- Ag2IrF6 (space group P4_2/mnm, No. 136): hybrid DFT (HSE06) theoretical bandgap energy 1.75 eV
- CaMg2Bi2 (space group P-3m1), electrons: HSE06 + spin-orbit coupling (PF/τ)_max (300 K, abs(S) ≥ 100 μV/K) 17 ×10¹⁰ W/(m K² s)
- ScPtCuAl (space group F-43m, No. 216): DFT (r2SCAN) mean atoms-in-molecules (AIM) basin volume for Sc 9.7 Å^3, mean atoms-in-molecules (AIM) basin volume for Pt 27.4 Å^3, mean atoms-in-molecules (AIM) basin volume for Cu 15.8 Å^3, mean atoms-in-molecules (AIM) basin volume for Al 8.6 Å^3
- Rb2KAcF8 (space group I-4m2, No. 119): hybrid DFT (HSE06) theoretical band gap in one spin channel 9.17 eV
- Cd0.5Mn0.5Se (space group F-43m, No. 216), substitutionally disordered alloy: r²SCAN+rVV10 avg. NN spacing (Cd–Se) 2.64 Å, avg. NN spacing (Mn–Se) 2.53 Å
- zircon-type NbBO4(110)/PbFCl-type BaHBr(101) heterostructure: r²SCAN+rVV10 with HSE06 band edges barrier height for holes going from the film to the substrate -2.72 eV, barrier height for electrons going from the substrate to the film -2.49 eV
- Ni5Cu2Zn2 (space group P-1, No. 2): DFT (r2SCAN) Fermi-level density of states 0.87 per eV per atom
- Ca8VMo7O32 (space group P-4, No. 81): r²SCAN+U theoretical bandgap energy 0.00 eV
- CsYMnTe3 (space group Cmcm, No. 63): DFT (r2SCAN) mean local plus induced spin moment per Mn atom 4.9 Bohr magnetons
- amorphous Co71P20B9: DFT (r2SCAN) (remark: a learned potential made the glass) harmonic c_V at 100 K 0.226 kJ/(kg K), harmonic c_V at 150 K 0.324 kJ/(kg K), harmonic c_V at 200 K 0.383 kJ/(kg K), harmonic c_V at 250 K 0.419 kJ/(kg K), harmonic c_V at room temperature 0.443 kJ/(kg K), harmonic c_V at 400 K 0.469 kJ/(kg K)
- TiOBr (space group Pmmn, No. 59): SCAN E_form -2.41 eV atom⁻¹
- Mg5In4Sn2 (space group Pbam): DFT (r2SCAN) ρλ along the worst axis 16.9 ×10⁻¹⁶ Ω m²